Simulation summary

CaMg2Sb2 in P-3m1 by r2SCAN meta-GGA → electronic permittivity by r2SCAN 8.90